First-principles data

1. hexagonal TiPr3Sb5 (space group #193): r2SCAN+rVV10 unscreened plasma energy of free electrons 3.30 eV, least unscreened plasma energy over polarisations 2.15 eV, lowest plasmon 14.94 eV, sunlight absorbed by an opaque piece 48 %, daylight through a 10 nm film 24 %, width of hyperbolic range 0.00 eV
2. tetragonal CoKO2 (space group #129), temperature: 300: Boltzmann equation in r2SCAN+U+rVV10 mean width of the phonons, as a share of their frequency, at 300 K by the Boltzmann equation in r2SCAN+U 1.80 %, share of the lattice thermal conductivity that is tunnelling between modes at 300 K by the Boltzmann equation in r2SCAN+U 2.00 %
3. TiCoNiPt (space group Pmmm): r2SCAN meta-GGA unscreened plasma energy of free electrons 3.21 eV, least unscreened plasma energy over polarisations 2.87 eV, lowest plasmon 12.10 eV, sunlight absorbed by an opaque piece 37 %, daylight through a 10 nm film 8 %, width of hyperbolic range 0.00 eV
4. monoclinic NH4Ni(HCO2)Cl2 (space group #15): r2SCAN+U+rVV10 magnetisation 0.17 T
5. orthorhombic Zn5Ir2La (space group #71): r2SCAN meta-GGA resistivity times mean free path along worst axis 24.2 ×10⁻¹⁶ Ω m²
6. CdMg3O4 (space group Cmmm): BEEF-vdW lowest optical phonon at the zone centre (negative if imaginary) 146.8 cm⁻¹
7. Cu2CdSiS3Se (space group Cm): evGW0@r2SCAN calculated smallest direct gap 1.683 eV
8. Mn3Mo (space group Immm): SevenNet-0 (machine-learned potential) (remark: doubtful: it relaxed to a cell whose proportions differ from the given one's by over 8%) volume 12.2 Å³ per atom
9. Zr3Ti3Sn2Ge (space group P-62m): DFT (PBEsol) lowest optical phonon at the zone centre (negative if imaginary) 110.8 cm⁻¹
10. monoclinic CrCaF5 (space group #15): r2SCAN+U bulk modulus 81 GPa
11. Ir(001) on V2C(110) (ζ-Fe2N structure): r2SCAN+rVV10 spacing 1.71 Å
12. orthorhombic osmium disilicide (space group #64), Mn atom occupying an Os lattice site (Mn_Os) (site 2 of 2), on 1 of 8 sublattice sites: HSE06 hybrid DFT (remark: doubtful: it includes the strain energy of another functional's geometry) substitution energy 2.19 eV
13. monoclinic AgBa8N2 (space group #12): r2SCAN+rVV10 magnetic moment 0.06 μB per atom
14. Al2Te5 (space group C2/m): MACE-MPA-0 (machine-learned potential) formation energy -0.14 eV per atom
15. lecontite (NH4NaSO4·2H2O): r2SCAN and r2SCAN+rVV10 refractive indices for light polarised (along a) 1.454, refractive indices for light polarised (along b) 1.477, refractive indices for light polarised (along c) 1.478; vs experimental value: refractive index = 1.453 (lecontite, at 589 nm, greatest principal value), refractive index = 1.452 (lecontite, at 589 nm, middle principal value)
16. monoclinic nickel(II) selenate (space group #15): r2SCAN+U shear modulus 17.9 GPa, Young's modulus 43.4 GPa, Poisson ratio 0.21, density 4.02 g/cm³, hydrostatic bulk modulus 23.1 GPa, universal anisotropy index 5.0; vs experimental value: NiSeO4 (NiSO4 type, Cmcm): density = 4.808 g/cm³ (298 K, X-ray density, X-ray powder diffraction)
17. ordered Hf0.5Zr0.5O2 (space group #7), W–H complex (W_Hf–H_i), ordered alloy: HSE06 hybrid DFT (remark: some electrons of W_Hf–H_i(-3) may be the host's own) binding energy (positive if they attract) (W_Hf(-2) + H_i(-1) → W_Hf–H_i(-3)) 0.48 eV
18. hexagonal RbScSe2O6 (space group #186): r2SCAN meta-GGA quadrupole coupling size (Sc) 8.41 MHz, highest NQR line (Sc) 1.80 MHz
19. Sm2Co5B2 (space group Cmcm): r2SCAN meta-GGA states at the Fermi level 0.56 per eV per atom
20. hexagonal Cr6C5N (space group #189): r2SCAN meta-GGA bulk modulus 368 GPa
21. tetragonal CuPtNi2 (space group #139): r2SCAN meta-GGA states at the Fermi level 0.79 per eV per atom
22. Au8GaGe2 (space group P2/m): r2SCAN meta-GGA colour CIELAB (L*) 88, colour CIELAB (a*) 0.00, colour CIELAB (b*) 6, colour CIELAB (C*) 6
23. tetragonal AlGa3Au4Ca2 (space group #115): r2SCAN meta-GGA elastic constant (C11) 120 GPa, elastic constant (C12) 53.2 GPa, elastic constant (C13) 78.5 GPa, elastic constant (C33) 134 GPa, elastic constant (C44) 28.1 GPa, elastic constant (C66) 20.0 GPa
24. monoclinic Sn2ZrF8 (space group #12): r2SCAN and r2SCAN+rVV10 highest polar longitudinal frequency 591 cm-1